Calculated properties

YbMg2 in P63/mmc; DFT (r2SCAN); volume of the conventional unit cell: 331.6 Å³; number of atoms in the cell: 12
Li2BiO2(IO3) in No. 58; r2SCAN+rVV10; volume of the unit cell (36 atoms): 487.1 Å³; volume per atom: 13.53 Å³
ZrAgZn2 in No. 225; DFT (r2SCAN); unit cell volume: 265.4 Å³; number of formula units Z: 4; volume per atom: 16.59 Å³
B2 plutonium monotelluride; DFT (r2SCAN); unit-cell volume (2 atoms): 55.74 Å³
Zr2CoNiGe2 in No. 115; DFT-PBEsol; volume of the conventional unit cell: 91.90 Å³; number of formula units Z: 1; volume per atom: 15.32 Å³
KNa2YBr5Cl in P1; DFT (r2SCAN); volume of the conventional unit cell (Z = 1): 321.6 Å³; volume per atom: 32.16 Å³
Cs2LiInCl6 in No. 166; DFT-PBE; unit cell volume (hexagonal axes, 60 atoms): 1814 Å³
Ge3CO8 in No. 5; SevenNet-0+D3(BJ) (machine-learned potential); unit cell volume: 296.4 Å³; number of atoms in the cell: 24
Y2NbVSe8 in No. 82; PET-OMAD-S (machine-learned potential); cell volume (24 atoms): 592.6 Å³
Ta5Fe in Cmmm; MACE-MPA-0 (machine-learned potential); conventional cell volume: 203.4 Å³; number of atoms in the cell: 12; volume per atom: 16.95 Å³
LaMg3Ga2 in No. 12; DFT (r2SCAN); volume of the unit cell (Z = 4): 550.3 Å³
NaScCl4 in No. 13; HSE06+D3; unit-cell volume: 287.3 Å³; number of atoms in the cell: 12; volume per atom: 23.94 Å³
CaMgAl2 in Fm-3m; DFT-PBEsol; volume of the unit cell (Z = 4): 339.9 Å³; volume per atom: 21.24 Å³
YBiO in I4/mmm; r2SCAN+rVV10; unit cell volume (Z = 4): 258.7 Å³
palladium diselenide (PdSe2) in No. 58; DFT (r2SCAN); cell volume V (6 atoms): 140.4 Å³; volume per atom: 23.40 Å³
WPt12 in No. 204; DFT-PBEsol; unit cell volume: 404.4 Å³; number of atoms in the cell: 26; volume per atom: 15.56 Å³
Ga4NP2Sb in No. 25; DFT-PBEsol; unit cell volume (8 atoms): 155.0 Å³
Cu2InBSe4 in No. 5; DFT (r2SCAN); conventional cell volume (Z = 2): 329.6 Å³; volume per atom: 20.60 Å³
NbPt5 in No. 65; DFT (r2SCAN); cell volume V: 186.7 Å³; number of atoms in the cell: 12
ZrWSn2Se3S5 in No. 1; DFT (r2SCAN); cell volume V: 299.4 Å³; number of formula units Z: 1
Fe2Co3Au3 in No. 115; SevenNet-0 (machine-learned potential); volume of the conventional unit cell (8 atoms): 111.9 Å³
Mn3Se4 in No. 227; PET-OMat-S (machine-learned potential); unit cell volume: 1246 Å³; number of formula units Z: 8
Rb2TiCl2I4 in No. 12; hybrid DFT (HSE06); unit cell volume (18 atoms): 699.1 Å³; volume per atom: 38.84 Å³
CrVO3(OH) in No. 7; r2SCAN+U; conventional cell volume (Z = 2): 122.4 Å³; volume per atom: 8.740 Å³